DFT results

formula & space group & case & method & remark & result \\
\hline
CoWB & No. 62 & - & HSE06 with spin–orbit coupling & - & intrinsic thermopower at 300 K -6 uV/K; intrinsic thermopower at 600 K -10 uV/K; intrinsic thermopower at 900 K -8 uV/K \\
Al$_{5}$InSb$_{6}$ & No. 156 & - & DFT-r2SCAN & - & heat of formation -0.25 eV atom⁻¹ \\
monoclinic hafnium oxide & - & complex of a missing oxygen atom and substitutional carbon on the oxygen site & PBE0 & C_O–v_O(+6) may not be converged & (+4/+6) charge transition level above the VBM 2.74 eV \\
IrSrAs$_{2}$ & No. 63 & - & DFT-r2SCAN & - & orbital-resolved DOS at E$_{F}$ for Sr 4d (eV⁻¹ per Sr atom) 0.21; orbital-resolved DOS at E$_{F}$ for Ir 5d (eV⁻¹ per Ir atom) 0.50; orbital-resolved DOS at E$_{F}$ for As 4s (eV⁻¹ per As atom) 0.040; orbital-resolved DOS at E$_{F}$ for As 4p (eV⁻¹ per As atom) 0.34 \\